With r²SCAN, we obtain for orthorhombic Zr₂Co₂Ga₃Al₇ (Pma2, No. 28) a unit cell volume of 443.5 Å³ and a number of formula units Z of 2. With PBEsol, we obtain for pyrite-type magnesium ditelluride (Pa3̄, No. 205) a volume of the unit cell (Z = 4) of 343.1 Å³. Calculations on tetragonal ZnAl₂SiAs₄ (I4̄2m, No. 121) with SevenNet-0+D3(BJ) (machine-learned potential) yield a unit cell volume (Z = 2) of 356.0 Å³. With r²SCAN+D4, we obtain for orthorhombic AuSbS (Pca2₁, No. 29) a unit cell volume of 293.6 Å³ and a number of atoms in the cell of 12. Calculations on rhombohedral lanthanum lutetium oxide (LaLuO₃) (R3̄c, No. 167) with r²SCAN yield a unit-cell volume (hexagonal axes, 30 atoms) of 442.2 Å³. Calculations on monoclinic WMoSi₄ (C2/m, No. 12) with MACE-MPA-0 (machine-learned potential) yield a unit-cell volume (12 atoms) of 162.4 Å³. With PBEsol, we obtain for Cs2LiBiBr6 (Fm-3m) a unit cell volume of 1351 Å³ and a number of formula units Z of 4. Calculations on Pb3Cd2S5 (R3m) with r²SCAN+rVV10 yield a volume of the conventional unit cell (hexagonal axes) of 793.5 Å³ and a number of atoms in the cell of 30. Calculations on hexagonal SnVS₂Te₂ (P6̄m2, No. 187) with PBE+D3(BJ) yield a unit cell volume of 135.2 Å³ and a number of atoms in the cell of 6. With MACE-MPA-0 (machine-learned potential), we obtain for monoclinic PtIr₃Ge₂Si₂ (Pm, No. 6) a cell volume (Z = 1) of 122.9 Å³. Calculations on monoclinic Na₃Rh₂PuS₆ (C2/m, No. 12) with r²SCAN yield a unit cell volume (Z = 2) of 460.1 Å³. With PET-OMat-S (machine-learned potential), we obtain for tetragonal Ta₂Pb (I4/mmm, No. 139) a cell volume (Z = 2) of 121.1 Å³. Calculations on tetragonal ScZr₂Al (P4/mmm, No. 123) with BEEF-vdW yield a volume of the conventional unit cell of 86.15 Å³ and a number of atoms in the cell of 4. Calculations on B2 nickel monoaluminide (Pm3̄m, No. 221) with LDA yield a volume of the conventional unit cell (2 atoms) of 22.72 Å³. Calculations on Mg2TaPd9 (P4/mmm) with r²SCAN yield a cell volume V (Z = 1) of 182.6 Å³ and a volume per atom of 15.22 Å³. With PBEsol, we obtain for orthorhombic GaAlN₂ (Pmc2₁, No. 26) a cell volume V of 87.29 Å³ and a number of formula units Z of 2. Calculations on TiVPtS6 (Cm) with r²SCAN+D3(BJ) yield a unit cell volume (Z = 2) of 335.3 Å³. With vdW-DF3-opt2, we obtain for tetragonal Ti₂PdSb₃ (P4̄m2, No. 115) a unit cell volume of 121.0 Å³ and a number of formula units Z of 1. With PBE, we obtain for orthorhombic NiGe (Pnma) a cell volume V (8 atoms) of 111.2 Å³. Calculations on alpha-Sr2VO4 (I4/mmm) with r²SCAN yield a unit cell volume (14 atoms) of 182.8 Å³. With optB86b-vdW, we obtain for hexagonal zirconium mononitride (ZrN) (P6̄m2, No. 187) a unit-cell volume of 24.57 Å³ and a number of formula units Z of 1. With r²SCAN+rVV10, we obtain for ZnBiSb (C2/m) a volume of the unit cell (Z = 4) of 353.9 Å³. Calculations on monoclinic Hf₃ZrS₈ (P2/m, No. 10) with PET-MAD-S 1.6+D3(BJ) (machine-learned potential) yield a volume of the conventional unit cell (12 atoms) of 269.3 Å³. Calculations on trigonal TiSSe (P3m1, No. 156) with optB88-vdW yield a unit-cell volume of 63.53 Å³ and a number of formula units Z of 1. With r²SCAN+rVV10, we obtain for tetragonal AlCrO₄F (P4/n, No. 85) a unit cell volume of 149.5 Å³, a number of formula units Z of 2 and a volume per atom of 10.68 Å³. Calculations on tetragonal Cs₆V₂Cl₅F₇ (P4/mmm, No. 123) with r²SCAN+U yield a volume of the unit cell of 499.0 Å³ and a number of atoms in the cell of 20. With r²SCAN, we obtain for tetragonal SrYAg₂ (P4/mmm, No. 123) a volume of the conventional unit cell of 106.3 Å³ and a number of formula units Z of 1. Calculations on ferrosilite (ferrous metasilicate) (Pbca, No. 61) with r²SCAN+D3 (remark: D3 may have made this false) yield a cell volume of 868.8 Å³ and a number of formula units Z of 16. With r²SCAN+rVV10, we obtain for InTe (P63/mmc) a conventional cell volume of 288.5 Å³ and a number of atoms in the cell of 8. Calculations on cubic SrPbTiSnSe₆ (F4̄3m, No. 216) with PBE yield a cell volume V of 1113 Å³ and a number of atoms in the cell of 40. Calculations on hcp iridium (P6₃/mmc, No. 194) with r²SCAN yield a cell volume V of 28.63 Å³, a number of atoms in the cell of 2 and a volume per atom of 14.31 Å³. With PBEsol, we obtain for rhombohedral PuGa (R3̄m, No. 166) (remark: not the ground state) a unit cell volume (hexagonal axes, Z = 3) of 111.3 Å³ and a volume per atom of 18.54 Å³.